Within PBEsol+SOC, FeI$_3$ in P-31m (remark: other calculations of this phase find no net moment) is found to have a total magnetic moment of 4.51 μB per formula unit.

Within DFT (LDA), Co$_2$FeAl in Cmcm (remark: another spin order may be lower) is found to have a total magnetic moment of 5.0 μB per formula unit.

BaIn$_2$F$_8$ in C2/m was studied in DFT-r2SCAN, where its total magnetic moment equals 0.00 μB per formula unit.

Within DFT-HSE06, ErMoO$_4$Br in P-1 (remark: 4f moments left out) is found to have a total magnetic moment of 0.00 μB per formula unit.

Within PBE0, inverse Heusler Mn2CoAl in F-43m (remark: doubtful) is found to have a total magnetic moment of 2.0 μB per formula unit.

BeMoO$_4$ in P3$_1$21 was studied in DFT-r2SCAN, where its total magnetic moment equals 0.00 μB per formula unit.

Within DFT-HSE06, CaCdW$_2$O$_8$ in I-4 is found to have a total magnetic moment of 0.00 μB per formula unit.

Within DFT-r2SCAN, Nb$_4$NiSn$_2$ in I4/mcm is found to have a total magnetic moment of 0.00 μB per formula unit.

Rb2Au2Cl5 in P-1 was studied in rev-vdW-DF2, where its total magnetic moment equals 0.00 μB per formula unit.

Within DFT-r2SCAN, Co2Ge in Fmmm (remark: the magnetic order is undecided) is found to have a total magnetic moment of 0.00 μB per formula unit.

YScCr$_2$O$_8$ in I-4m2 was studied in DFT-r2SCAN (remark: another spin order may be lower), where its total magnetic moment equals 2.00 μB per formula unit.

Within DFT-PBEsol, KLaCrO$_3$ in Imm2 (remark: not the ground state) is found to have a total magnetic moment of 3.03 μB per formula unit.